[PET-OMat-S (machine-learned potential)] AgCuSn [Cc]: cell volume per atom = 18.2 A^3/atom
[HSE03] NbZn₂ [Immm, no. 71], at the lattice parameters of NbPd₂ (remark: without LO-TO splitting): highest phonon wavenumber at q = 0 (without LO–TO splitting) = 221 cm⁻¹
[r2SCAN] HfFeCo [Imma]: formation energy from the elements = -0.27 eV atom⁻¹
[r2SCAN+rVV10] TmAu (110)/CuBr (110) (remark: this method failed a lab check: work of separation): W_sep = 1.61 J m-2
[rev-vdW-DF2] calcium monoselenide (CaSe) [R-3m, no. 166]: conduction-band effective mass = 0.33 m0
[r2SCAN] HfPtCu₄ [F-43m, no. 216]: NN Cu–Cu separation = 2.40 Å, shortest Hf–Cu distance = 2.83 Å, shortest Pt–Cu distance = 2.83 Å
[r2SCAN] CaTlH [P4/nmm, no. 129]: L* = 81, CIELAB a* = -1, CIELAB b* (+ yellow, − blue) = -2, CIELAB chroma C* = 2
[PBEsol] Mg2Ta7V2Be32C26 [P4/mmm]: cell volume per atom = 8.0 A^3/atom
[PBEsol] Ti₂NbN₄(110) surface [Cmmm, no. 65]: surface energy γ = 1.35 J m-2
[PBEsol] Fr₄ZnAs₂ [R-3m, no. 166]: calculated minimum direct band gap = 0.626 eV
[r2SCAN with HSE06 band edges] Hg₂CdZnS₄ [I-42m, no. 121], Al_Zn defect, under the most favorable growth conditions for the defect: formation energy with the Fermi level at midgap = -0.53 eV
[r2SCAN] TaCu₅, thin film exposing the (101) face, ~10 Å thick ({301} of the parent tetragonal lattice), outermost Cu replaced by Ag: electronic DOS in a window of about ±0.2 eV centered on the Fermi energy = 0.423 states/eV per atom